orthorhombic BiSeCl (Pnma) by r2SCAN+rVV10 => maximum phonon frequency 219 cm⁻¹, highest Γ-point LO phonon wavenumber 219 cm⁻¹, DOS-weighted average phonon frequency ωav 123 cm⁻¹, Debye characteristic temperature from the first moment of the phonon spectrum 235 K, largest phonon band gap 0 cm⁻¹, E_ZPE 22.8 meV per atom
YSc2Al2N5 (C2/m), +0.5% biaxial strain in the (001) plane by r2SCAN meta-GGA => volume per atom 11.0 Å3/atom
cubic TaAg₃S₄ (P-43m), W_Ta, in the growth that favours it most by r2SCAN+rVV10 with HSE06 band edges => defect formation energy of the +1 charge state for EF at the valence band edge 0.58 eV, defect formation energy of the 0 charge state for EF at the valence band edge 1.83 eV, defect formation energy of the -1 charge state for EF at the valence band edge 4.20 eV
tetragonal Ni₅TiGe (P4/mmm) by r2SCAN meta-GGA => absorptive part of the interband relative permittivity at 0.5 eV 12, absorptive part of the interband relative permittivity at 0.75 eV 23, absorptive part of the interband relative permittivity at 1 eV 34, absorptive part of the interband relative permittivity at 1.25 eV 51, absorptive part of the interband relative permittivity at 1.5 eV 52, absorptive part of the interband relative permittivity at 2 eV 42
tetragonal ZrMg₂Sc (P4/mmm) by r2SCAN meta-GGA => reflectance (λ = 450 nm) 63 %, reflectance (λ = 550 nm) 62 %, reflectance (λ = 633 nm) 60 %, reflectance (λ = 650 nm) 59 %
rhombohedral AlInSc₆N₈ (R3m) by PET-OMat-S+D3(BJ) (machine-learned potential) => volume per atom 11.0 Å3/atom
tetragonal Ag₅Cd (P4/mmm) by DFT (PBEsol) => E_form -0.02 eV atom⁻¹
monoclinic YbO₂H₂Cl (P2₁/m) by r2SCAN+rVV10 => computed energy band gap 0.71 eV